compound  space group  theory  mean distance from the Tl site to its 2 nearest neighbours [Å]
TlCu7O4  C2/m  DFT-r2SCAN  2.688